Calculated properties

| crystal | space group | system | theory | remark | result |
|---|---|---|---|---|---|
| HfTa<sub>4</sub>Nb | #164 | - | r2SCAN meta-GGA | - | DOS(E<sub>F</sub>) (with SOC) 1.38 per eV per atom; spin-orbit-corrected cohesive energy E<sub>coh</sub> 7.00 eV per atom |
| MgCoMo<sub>4</sub>O<sub>8</sub> | #216 | - | r2SCAN+U | - | calculated minimum direct band gap 2.66 eV; calculated band gap in the presence of spin-orbit coupling 2.65 eV |
| Ba<sub>2</sub>MgIn<sub>2</sub>Bi<sub>4</sub> | #12 | - | r2SCAN+rVV10 | - | DOS(E<sub>F</sub>) (with SOC) 0.27 per eV per atom |
| Sc<sub>10</sub>Sn<sub>3</sub>Te<sub>3</sub> | #189 | - | r2SCAN meta-GGA | - | slope of ln(magnetic moment) vs. ln(volume) 2.09; bulk modulus of elasticity 72.9 GPa |
| SrAg<sub>2</sub>GeSe<sub>2</sub>S<sub>2</sub> | #5 | - | HSE06 with spin–orbit coupling | - | intrinsic Seebeck coefficient along the direction of highest electrical conductivity at 600 K -261 uV/K; intrinsic Seebeck coefficient along the direction of highest electrical conductivity at 900 K -150 uV/K; 600 K undoped thermopower along the axis of second-highest σ -47 uV/K; 900 K undoped thermopower along the axis of second-highest σ 6 uV/K; 600 K undoped thermopower along the axis of third-highest σ -377 uV/K; 900 K undoped thermopower along the axis of third-highest σ -272 uV/K |
| ScZr4N4 | C2/m | spin-orbit: if heavy | isotropic Eliashberg theory in r2SCAN | - | superconducting critical temperature T<sub>c</sub> (isotropic Migdal–Eliashberg, r2SCAN, with any spin–orbit coupling correction) 5.9 K |
| Ni<sub>2</sub>PdSi | #63 | - | r2SCAN+rVV10 | - | work of adhesion W<sub>ad</sub> on MgO(001) (r2SCAN+rVV10) 1.16 J/m^2; interface energy γ<sub>int</sub> on MgO(001) from r²SCAN+rVV10 2.30 J/m^2; wetting ratio with the (001) surface of MgO calculated using r2SCAN with rVV10 nonlocal correlation 0.27 |
| MnCu<sub>3</sub>Si<sub>8</sub>P<sub>12</sub> | #1 | - | HSEsol | the magnetic order is undecided | maximum on-site magnetic moment 4.07 Bohr magnetons; magnetisation μ<sub>0M</sub> 0.13 T; magnetic energy difference ΔE = E<sub>other</sub> − E<sub>FM</sub> (lowest-energy other order) 2 meV per magnetic atom |
| SrBe<sub>2</sub>N<sub>2</sub> | #140 | vacancy on the N sublattice | r2SCAN with HSE06 band edges | further charges may be stable | FWHM at 300 K of the luminescence from electron capture by a centre of charge +2 0.61 eV |
| Hf<sub>4</sub>ZnGa<sub>3</sub> | #25 | - | r2SCAN meta-GGA | - | DOS at the Fermi level 0.53 per eV per atom |
| Y<sub>3</sub>Ge<sub>2</sub> | #127 | - | r2SCAN meta-GGA | - | ⟨ε<sub>2</sub>^inter⟩ (800–2500 nm) 21 |
| Zn<sub>2</sub>GeSiP<sub>4</sub> | #82 | vacancy on the Ge sublattice | HSE06 hybrid DFT | further charges may be stable | (+2/+1) thermodynamic transition level above the valence band edge 0.43 eV; (+2/+1) thermodynamic transition level below the conduction band edge 1.45 eV; (+1/0) thermodynamic transition level above the valence band edge 0.71 eV; donor ionization energy (+1/0) 1.17 eV; (0/-3) thermodynamic transition level above the valence band edge 1.76 eV; (0/-3) thermodynamic transition level below the conduction band edge 0.13 eV |
| LaPrRh<sub>6</sub>B<sub>4</sub> | #191 | - | r2SCAN+SOC | - | density of states N(E) averaged over approximately E<sub>F</sub> ± 0.4 eV 0.507 states/eV per atom; max. atomic spin moment m<sub>s</sub> 1.908 Bohr magnetons; largest absolute orbital contribution to an atom's magnetic moment 0.421 Bohr magnetons |
| Ag<sub>3</sub>SbS<sub>2</sub>Te<sub>2</sub> | #5 | - | DFT (PBEsol) | doubtful: the gap is so narrow that the bands may be crossed or inverted | calculated band-gap energy 0.12 eV |
| Tl2AgVBr6 | P-1 | - | r2SCAN+U+rVV10 | - | V-site μ<sub>spin</sub> magnitude (incl. SOC) 1.86 Bohr magnetons |
| TaCo<sub>4</sub>Al<sub>5</sub> | #123 | under biaxial strain of -0.5% in the (001) plane | vdW-DF2 | - | density of states N(E) averaged over approximately E<sub>F</sub> ± 0.2 eV 0.541 states/eV per atom; E<sub>strain</sub> 0.546 meV/atom; mean in-plane normal stress in the tension-positive convention -1.327 GPa |